Calculated properties

| Formula | Symmetry | Functional | Remark | Magnetic moment [μB per formula unit] |
|---|---|---|---|---|
| ilmenite-type manganese titanate | - | r2SCAN+rVV10 | - | 0.00 |
| barium zinc molybdenum oxide (Ba₂ZnMoO₆) | No. 123 | hybrid DFT (HSE06) | - | 0.00 |
| Ti-Nb-Mo compound Ti₆NbMo₂ | No. 164 | DFT (r2SCAN) | - | 1.88 |
| tungsten silicide (W₂Si) | No. 140 | DFT (r2SCAN) | - | 0.00 |
| EuCdGeS4 | Ama2 | r2SCAN+D3 | in its own antiferromagnetic order | 0.00 |
| thallium radium protactinium oxide (TlRa₂PaO₆) | No. 186 | DFT (r2SCAN) | - | 0.00 |
| Y-Fe compound YFe₃ | No. 166 | DFT (r2SCAN) | - | 6.53 |
| As1 Li1 Np1 O1 | No. 129 | DFT (r2SCAN) | - | 3.01 |
| Ag-Ni-Rh-Au compound Ag₆NiRh₂Au₃ | No. 65 | DFT-LDA | another spin order may be lower | 1.12 |
| Br1 O2 U1 | No. 63 | r2SCAN+rVV10 | - | 0.00 |
| ilmenite-type manganese metastannate | - | r2SCAN+U | - | 0.00 |
| strontium iron zinc oxide (Sr₂FeZnO₆) | No. 225 | hybrid DFT (HSE06) | - | 4.0 |
| titanium niobium carbide (Ti₅NbC₅) | No. 8 | DFT (r2SCAN) | - | 0.00 |
| Fe1 La1 O6 Te1 | No. 149 | r2SCAN+U | - | 0.00 |
| cesium silver iodide (Cs₄AgI₃) | No. 229 | DFT (r2SCAN) | - | 0.00 |
| norsethite barium magnesium carbonate | No. 167 | DFT (PBE) | - | 0.00 |